First-principles data

1. TiBa<sub>4</sub>Sb<sub>4</sub> (space group P4<sub>2</sub>/nmc), Te dopant on a Sb site: r²SCAN+rVV10 with HSE06 band edges (remark: further charges may be stable) FWHM at room temperature of the luminescence from hole capture by a centre of charge 0 0.27 eV
2. ScBa<sub>2</sub>O<sub>3</sub>F (space group I4mm), F vacancy: r²SCAN with HSE06 band edges FWHM at room temperature of the luminescence from hole capture by a centre of charge 0 0.52 eV
3. wurtzite BeSe (space group P63mc), Ga on Be's site: r²SCAN with HSE06 band edges FWHM at room temperature of the luminescence from hole capture by a centre of charge 0 0.42 eV
4. Mg<sub>2</sub>BrCl<sub>3</sub> (space group R-3m), Se dopant on a Br site: r²SCAN+rVV10 with HSE06 band edges (remark: further charges may be stable) free-to-bound emission linewidth at room temperature (electron capture in charge state 0) 0.56 eV
5. ZnBeSi<sub>2</sub>P<sub>4</sub> (space group I-4), Zn vacancy: r²SCAN with HSE06 band edges (remark: further charges may be stable) free-to-bound emission linewidth at room temperature (electron capture in charge state +2) 0.28 eV
6. Ti<sub>3</sub>Ca<sub>2</sub>O<sub>8</sub> (space group C2/m), Nb dopant on a Ti site, site 4h at 0 0.27 0.5: r²SCAN with HSE06 band edges (remark: further charges may be stable) FWHM at room temperature of the luminescence from hole capture by a centre of charge 0 0.65 eV
7. MgCaSe<sub>2</sub> (space group R-3m), Al dopant on a Mg site: r²SCAN with HSE06 band edges FWHM at room temperature of the luminescence from hole capture by a centre of charge 0 0.38 eV
8. ErKO<sub>2</sub> (space group R-3m), Mg dopant on an Er site: r²SCAN with HSE06 band edges free-to-bound emission linewidth at room temperature (electron capture in charge state 0) 0.67 eV
9. Y<sub>2</sub>MoO<sub>12</sub>Se<sub>3</sub> (space group P-1), vanadium dopant on a Mo site: r²SCAN with HSE06 band edges free-to-bound emission linewidth at room temperature (electron capture in charge state 0) 0.63 eV
10. HgMgS<sub>2</sub> (space group P3m1), Fe dopant on a Mg site: r²SCAN with HSE06 band edges FWHM at room temperature of the luminescence from hole capture by a centre of charge 0 0.34 eV
11. Na<sub>2</sub>Ca<sub>3</sub>B<sub>5</sub>O<sub>18</sub>S<sub>2</sub>H<sub>2</sub>Cl (space group C2/c), Ca vacancy, site 4e at 0 0.39 0.25: r²SCAN with HSE06 band edges free-to-bound emission linewidth at room temperature (electron capture in charge state -1) 1.05 eV
12. h-boron nitride, N vacancy: HSE06 FWHM at room temperature of the luminescence from hole capture by a centre of charge 0 0.69 eV
13. Si<sub>2</sub>ON<sub>2</sub> (disilicon dinitride oxide) (space group Cmc2<sub>1</sub>), interstitial Si: r²SCAN with HSE06 band edges FWHM at room temperature of the luminescence from hole capture by a centre of charge 0 0.79 eV
14. YAlO<sub>3</sub> (yttrium orthoaluminate) (space group Pnma), O vacancy, site 4c at 0.48 0.25 0.58: r²SCAN with HSE06 band edges (remark: further charges may be stable) free-to-bound emission linewidth at room temperature (electron capture in charge state +2) 0.71 eV
15. Zn<sub>7</sub>MgSe<sub>8</sub> (space group F-43m), Ta dopant on a Mg site: DD-RSH-CAM free-to-bound emission linewidth at room temperature (electron capture in charge state +2) 0.31 eV
16. ZnSnF<sub>6</sub> (zinc hexafluorostannate) (space group R-3), Zn vacancy: r²SCAN with HSE06 band edges free-to-bound emission linewidth at room temperature (electron capture in charge state -1) 0.84 eV